Computed values

- trigonal InAlF4 (P3_221): PBE conventional cell volume 443.3 Å³, number of formula units Z 3, volume per atom 24.63 Å³
- rhombohedral TiAl (R-3m): LDA unit cell volume (hexagonal axes, Z = 3) 94.43 Å³
- monoclinic Nb3MoSi8 (P2/m): optB88-vdW cell volume (Z = 1) 178.0 Å³
- PbLaBiZrO6 (R3): r2SCAN volume of the unit cell (hexagonal axes) 477.6 Å³, number of formula units Z 3, volume per atom 15.92 Å³
- tetragonal Ge5STe4 (I4/mmm): PBE cell volume V 518.7 Å³, number of atoms in the cell 20
- trigonal GeSbTe (P3m1): r2SCAN+rVV10 conventional cell volume (Z = 2) 172.0 Å³
- rhombohedral Na2HfO3 (R-3): r2SCAN+rVV10 volume of the conventional unit cell (hexagonal axes) 443.5 Å³, number of atoms in the cell 36, volume per atom 12.32 Å³
- double perovskite Ba2YTaO6 (Fm-3m): PBE unit-cell volume (Z = 4) 616.0 Å³
- orthorhombic Ca2AgN (Cmcm): PET-OMAD-S (machine-learned potential) cell volume (Z = 4) 314.3 Å³
- β-PbO2 (P4_2/mnm): r2SCAN volume of the conventional unit cell 84.61 Å³, number of formula units Z 2
- tetragonal Cu3Zn (I4/mmm): LDA unit-cell volume 91.00 Å³, number of formula units Z 2
- tetragonal WRuCu (I4mm): AM05 volume of the unit cell 80.34 Å³, number of atoms in the cell 6
- cubic perovskite YAlO3 (Pm-3m): LDA unit cell volume (Z = 1) 48.47 Å³
- orthorhombic Cu2ZnSiSe2Te2 (Fmm2): PET-OMAD-S (machine-learned potential) unit-cell volume (Z = 4) 748.4 Å³
- LiCe3S4 (Pm-3m): r2SCAN cell volume V (Z = 1) 190.0 Å³
- Zr7TiN4 (Imm2): r2SCAN conventional cell volume 376.1 Å³, number of formula units Z 2
- Cu7Co (Pmmm): PBE cell volume V 94.80 Å³, number of atoms in the cell 8
- orthorhombic VFe2Pd6 (Fmmm): MACE-MPA-0 (machine-learned potential) unit-cell volume (Z = 4) 520.9 Å³
- hexagonal VBC (P-6m2): PBEsol cell volume 22.52 Å³, number of formula units Z 1, volume per atom 7.505 Å³
- hexagonal RbBiTe2 (P6_3/mmc): r2SCAN+SOC unit-cell volume (Z = 2) 315.5 Å³
- monoclinic Rb2AgRuBr6 (C2/m): r2SCAN+rVV10 cell volume 607.8 Å³, number of formula units Z 2, volume per atom 30.39 Å³
- Ag2CuTaTe4 (P-42m): PBEsol cell volume V 232.7 Å³, number of formula units Z 1
- Cu2HgHfTe4 (P-42m): r2SCAN+rVV10 volume of the unit cell 231.0 Å³, number of atoms in the cell 8
- rhombohedral GaBAsSb (R3m): PET-MAD-S 1.6 (machine-learned potential) (remark: doubtful: it relaxed to a cell whose proportions differ from the given one's by over 8%) volume of the unit cell (hexagonal axes, 12 atoms) 254.2 Å³
- AgZn2AlS4 (I-42m): r2SCAN unit cell volume 326.0 Å³, number of formula units Z 2, volume per atom 20.38 Å³
- TcN (P4/mbm): r2SCAN unit cell volume (Z = 6) 130.8 Å³
- orthorhombic MgHgS2 (Pmc2_1): PET-OMAD-S (machine-learned potential) cell volume 190.5 Å³, number of formula units Z 2, volume per atom 23.82 Å³
- rhombohedral Ni3Fe (R-3m): EAM (force field) unit cell volume (hexagonal axes, 12 atoms) 128.8 Å³
- tetragonal WSi2 (I4/mmm): r2SCAN conventional cell volume (6 atoms) 80.58 Å³, volume per atom 13.43 Å³
- rhombohedral Si2Se3 (R-3m): r2SCAN+rVV10 cell volume (hexagonal axes) 309.9 Å³, number of atoms in the cell 15
- trigonal Sn3SeS2 (P-3m1): r2SCAN+rVV10 cell volume V (Z = 1) 150.0 Å³
- WNi4 (I4/m): PBEsol cell volume V 112.7 Å³, number of atoms in the cell 10